Calculated properties

HSE06 run on IrNaK2H6 in Fm-3m finished: calculated largest energy gap near the Fermi level = 3.886 eV, calculated electronic gap between occupied and empty levels = 3.886 eV
r2SCAN+rVV10 run on Zr4GaSe8 in R-3m finished: degree of elongation of the equilibrium particle shape = 1, degree of flatness of the equilibrium particle shape = 3.11, percentage of total facet area from the dominant form in the equilibrium morphology = 51 %, average surface energy γ_avg of the Wulff particle = 0.37 J/m^2, formation energy ΔEf for a 5 nm crystallite = -1.316 eV/atom, sphericity of the Wulff shape = 0.75
HSE06 run on MnCd2Rb3Br9 in P-3m1 finished: calculated smallest direct gap = 2.41 eV
r2SCAN+rVV10 run on SnPtS4 in C2/m finished: average volume per atom = 20.9 Å^3/atom
PBEsol run on Zn2AuMg in I4/mmm, lattice parameters set to MgPdZn2 values (remark: without LO-TO splitting) finished: highest phonon wavenumber at q = 0 (without LO–TO splitting) = 298 1/cm
r2SCAN run on Nb2MoZn6 in Cmc21 finished: calculated density = 8.67 g/cc, energy relative to competing phases = -5 meV/atom, E_coh = 3.22 eV/atom, D(EF) = 0.42 per eV per atom
r2SCAN run on Ca4P6N12S in I-43m finished: mean vibrational wavenumber of the Ca sublattice = 207 1/cm, mean vibrational wavenumber of the P sublattice = 588 1/cm, mean vibrational wavenumber of the N sublattice = 642 1/cm, mean vibrational wavenumber of the S sublattice = 212 1/cm
r2SCAN run on Zn2Co2Mn in R-3m finished: total magnetic moment per atom = 1.22 μ_B/atom
r2SCAN+rVV10 run on In3Se in Imm2 finished: plasma energy = 5.54 eV, rms Fermi velocity ⟨v_F²⟩^(1/2) = 9.97 ×10⁵ m/s, product of resistivity and mean free path = 16.8 ×10⁻¹⁶ Ω m², ωp,min = 4.24 eV, Drude plasma energy (maximum over directions) = 6.37 eV, ρλ product along the best axis = 13.5 ×10⁻¹⁶ Ω m²
HSE06 with spin–orbit coupling run on InSbS in Cm finished: intrinsic electrical conductivity divided by the relaxation time at 600 K = 4.1e-05 ×10¹⁸ per Ω m s, intrinsic electrical conductivity divided by the relaxation time at 900 K = 0.0039 ×10¹⁸ per Ω m s
r2SCAN with HSE06 band edges run on rhombohedral Al4C3 in R-3m, beryllium replacing aluminum, Wyckoff site 6c, atomic coordinates 0, 0, 0.29 finished: (0/-1) level relative to the valence band maximum = 0.09 eV, (0/-1) level's depth below the conduction band minimum = 2.07 eV
r2SCAN with HSE06 band edges run on ZnCdS2 in Pna21, vacant zinc site, at the chemical potential limit most favorable to the defect finished: defect formation energy with EF halfway between the VBM and CBM = 1.81 eV
HSE06 with spin–orbit coupling run on NbScSr2O6 in C2/m, conduction-band electrons finished: thermopower S with 1e+18 carriers/cm³ at 600 K = -686 μV/K, thermopower S with 1e+19 carriers/cm³ at 600 K = -489 μV/K, thermopower S with 1e+20 carriers/cm³ at 600 K = -300 μV/K, thermopower S with 1e+21 carriers/cm³ at 600 K = -142 μV/K
r2SCAN+rVV10 run on Fm-3m Co(110) on F-43m SiC(110) (remark: this method failed a lab check: work of separation) finished: separation work = 3.47 J/m^2
PBEsol run on Sc3InAl2N6 in Amm2 finished: average volume per atom = 10.6 Å^3/atom
r2SCAN run on Al9Ir3Sr2 in Cmcm finished: electric field gradient Vzz at Sr = 5.04 ×10²¹ V/m², EFG asymmetry parameter η at the Sr site = 0.18, magnitude of CQ(Sr) = 37.2 MHz, highest nuclear quadrupole resonance frequency of strontium = 6.18 MHz